{"compound": "NbSe₂(0001) (P6₃/mmc) grown on CrB(010) (Cmcm)", "method": "r2SCAN+rVV10", "interfacial work of separation [J m⁻²]": 2.42, "minimum atom–atom distance between film and substrate [Å]": 2.37, "junction contact potential [eV]": 1.47}